Simulation summary

DFT (r2SCAN) gives Cu2AlGaO4 (P2/c) (2:2 superlattice) (remark: doubtful) a harmonic mean of the directional hole effective masses of 3.291 m_0.

HISS predicts that PtAu2Zn (Cmm2) has a volume per atom of 15.9 Å^3/atom.

r2SCAN+SOC predicts that PdPt2Sb2 (R-3m) (remark: doubtful: it includes the strain energy of another functional's geometry) has a heat of formation of -0.39 eV/atom.

hybrid DFT (HSE06) gives La on Zr's site next to Sc on Hf's site in HfZrO4 (Pc) (an ordered alloy) (remark: the host may rearrange around La_Zr–Sc_Hf(+1); the host may rearrange around La_Zr(+1)) an E_b for La_Zr[+] + Sc_Hf[0] ⇌ (La_Zr–Sc_Hf)[+] (positive = bound) of 1.14 eV.

DFT (r2SCAN) predicts that Zn3InGaN4 (P1) has a mass density of 6.13 g/cm3, an energy relative to competing phases of 34 meV/atom and an E_coh of 3.35 eV/atom.

r2SCAN+rVV10 gives a-La0.5Al0.4Hf0.1O0.93N0.42 (remark: a learned potential made the glass) a ρ of 5.66 g/cm3.

DFT (r2SCAN) predicts that ScNiZn11 (C2/m) has a shortest Ni–Zn distance of 2.48 Å, a minimum Zn–Zn interatomic distance of 2.49 Å and a shortest Sc–Zn distance of 3.02 Å.

r2SCAN+rVV10 predicts that P63/mmc Mg(0001) on top of Fm-3m GeTe(100), coincidence cell 2 (remark: this method failed a lab check: work of separation) has a work of interfacial separation of 0.843 J m⁻².